Computed values

PdSiP in C2/m / r²SCAN / CIELAB lightness 70 / a* value 0.00 / CIELAB b* 4 / colour coordinate C* (CIELAB) 4
LaSbY in P4/nmm / r2SCAN+rVV10 / CIELAB lightness 67 / a* value 3 / CIELAB b* 2 / colour coordinate C* (CIELAB) 3
Y5Te4Se in I4/mmm / r2SCAN+rVV10 / CIELAB lightness 60 / a* value 18 / CIELAB b* 18 / colour coordinate C* (CIELAB) 26
Cu₂S₃Sn in Cc / r²SCAN / CIELAB lightness 57 / a* value 6 / CIELAB b* -2 / colour coordinate C* (CIELAB) 6